Compound, Symmetry, Method, Remark, Result, lab value
cubic ZrRu3C, "Pm-3m, cubic", r2SCAN, -, heat capacity at constant volume (50 K) 20.5 J/(mol K); heat capacity at constant volume (100 K) 62.0 J/(mol K); heat capacity at constant volume (200 K) 94.0 J/(mol K); heat capacity at constant volume (298 K) 106.5 J/(mol K); heat capacity at constant volume (600 K) 119.0 J/(mol K); heat capacity at constant volume (1000 K) 122.5 J/(mol K), -
tetragonal Mg3Ni4In, "P4/mmm, tetragonal", r2SCAN, -, E_above_hull 46 meV/atom; crystal binding energy relative to isolated atoms 3.40 eV per atom; density of states at the Fermi energy 0.49 per eV per atom; Sommerfeld parameter γ from the bare DOS at E_F 9.28 mJ/(mol K²); density ρ 6.24 g/cc, -
orthorhombic Pd3Pb2Te, "Cmcm, orthorhombic", "r2SCAN, harmonic", -, r2SCAN first phonon gap ω_top/ω_bottom (no gap = 1) 1; zero-point energy (r2SCAN) 17.5 meV/atom; r2SCAN vibrational entropy at 298 K 285.0 J/(mol K), -
tetragonal Ba5MgAg4, "P4/mmm, tetragonal", r2SCAN, -, E_above_hull 42 meV/atom; crystal binding energy relative to isolated atoms 2.52 eV per atom; density of states at the Fermi energy 0.92 per eV per atom; Sommerfeld parameter γ from the bare DOS at E_F 21.8 mJ/(mol K²); density ρ 5.35 g/cc, -
hexagonal MnRu3, "P63/mmc, hexagonal", r2SCAN, -, E_above_hull 35 meV/atom; crystal binding energy relative to isolated atoms 5.56 eV per atom; density of states at the Fermi energy 0.71 per eV per atom; Sommerfeld parameter γ from the bare DOS at E_F 6.64 mJ/(mol K²); density ρ 11.03 g/cc, -
rhombohedral CaSc3(BO3)4, "R32, rhombohedral", r2SCAN, -, E_above_hull 54 meV/atom; crystal binding energy relative to isolated atoms 6.74 eV per atom; density of states at the Fermi energy 0.35 per eV per atom; Sommerfeld parameter γ from the bare DOS at E_F 16.4 mJ/(mol K²); density ρ 3.09 g/cc, -
Zr6RuSn2, P-62m, r2SCAN, -, E_above_hull 29 meV/atom; crystal binding energy relative to isolated atoms 5.72 eV per atom; density of states at the Fermi energy 1.13 per eV per atom; Sommerfeld parameter γ from the bare DOS at E_F 24.03 mJ/(mol K²); density ρ 7.47 g/cc; formation energy per atom including spin-orbit coupling -0.508 eV per atom, -
C54 TiSi2, -, "r2SCAN, harmonic", -, "r2SCAN vibrational entropy at 298 K 61.2 J/(mol K); r2SCAN wavenumber of the highest optical mode at Γ excluding the non-analytical term 442 cm-1; largest imaginary phonon frequency (r2SCAN, given as negative, 0 if none) 0 cm-1; softest optical mode frequency at the Γ point (r2SCAN, negative for an unstable mode) 197 cm-1; avg. phonon freq. (DFT, r2SCAN) 281 cm-1; zero-point energy (r2SCAN) 52.2 meV/atom", standard entropy = 61.1 J/(mol K) (298.15 K)
monoclinic Mn12Rh4N, "P2/m, monoclinic", r2SCAN, -, E_above_hull 15 meV/atom; crystal binding energy relative to isolated atoms 4.21 eV per atom; density of states at the Fermi energy 0.44 per eV per atom; Sommerfeld parameter γ from the bare DOS at E_F 17.7 mJ/(mol K²); density ρ 7.78 g/cc, -
tetragonal ScZr4N4, "I4/m, tetragonal", r2SCAN, -, E_above_hull 45 meV/atom; crystal binding energy relative to isolated atoms 6.89 eV per atom; density of states at the Fermi energy 0.37 per eV per atom; Sommerfeld parameter γ from the bare DOS at E_F 7.74 mJ/(mol K²); density ρ 6.41 g/cc, -
tetragonal SrAu2Zn6, "P4/mmm, tetragonal", r2SCAN, -, E_above_hull 72 meV/atom; crystal binding energy relative to isolated atoms 2.24 eV per atom; density of states at the Fermi energy 0.27 per eV per atom; Sommerfeld parameter γ from the bare DOS at E_F 5.76 mJ/(mol K²); density ρ 8.94 g/cc; formation energy per atom including spin-orbit coupling -0.302 eV per atom, -
orthorhombic CaPt3O6, "Cmmm, orthorhombic", first-order quasi-harmonic phonons in HSE06 (with r2SCAN's k-mesh correction), -, "HSE06 direction-averaged linear CTE at room temperature 4.7 10⁻⁶/K; mean α_L (HSE06, 300–1000 K) 6.1 10⁻⁶/K; average Grüneisen parameter at room temperature (HSE06) 1.17; rate of pressure rise with temperature at constant volume (HSE06, 300 K) 2.97 MPa/K; B_Reuss at room temperature from HSE06 210.4 GPa; specific heat at constant pressure at room temperature calculated with HSE06 181 J/(mol K)", -
amorphous Fe76B16Ta8, -, r2SCAN, a learned potential made the glass, vibrational entropy (300 K) 3.21 k_B per atom; zero-point energy (ZPE) 45.4 meV/atom, -
rhombohedral Ga2O3, "R-3, rhombohedral", r2SCAN, -, lowest zone-centre optic mode frequency (negative when imaginary) 141.8 cm-1; directionally averaged linear coefficient of thermal expansion (CTE) at room temperature 5.182 10⁻⁶/K; average Grüneisen parameter at room temperature 0.948; Cp (300 K) 93.10 J/(mol K); entropy at 298.15 K 84.75 J/(mol K), "Ga2O3 (C2/m): linear thermal expansion coefficient = 7 10⁻⁶/K, heat capacity = 91.8 J/(mol K) (298 K); Ga2O3 (β, monoclinic, C2/m): standard entropy = 85 J/(mol K)"
NiIr3, C2/m, r2SCAN, -, E_above_hull 18 meV/atom; crystal binding energy relative to isolated atoms 6.50 eV per atom; density of states at the Fermi energy 0.92 per eV per atom; Sommerfeld parameter γ from the bare DOS at E_F 8.68 mJ/(mol K²); density ρ 19.6 g/cc; formation energy per atom including spin-orbit coupling 0.000 eV per atom, -
monoclinic Pd3Cu6Au, "P21/m, monoclinic", r2SCAN, -, E_above_hull 23 meV/atom; crystal binding energy relative to isolated atoms 4.01 eV per atom; density of states at the Fermi energy 0.30 per eV per atom; Sommerfeld parameter γ from the bare DOS at E_F 7.0 mJ/(mol K²); density ρ 11.31 g/cc; formation energy per atom including spin-orbit coupling -0.102 eV per atom, -